Zn₃Y₃Si (Imm2) by DFT (r2SCAN) → total magnetic moment per formula unit 0.85 μB
ZnCo₃Mn₅Nb₃ (P3m1) by optB86b-vdW (remark: another spin order may be lower) → net magnetic moment 2.10 μB per formula unit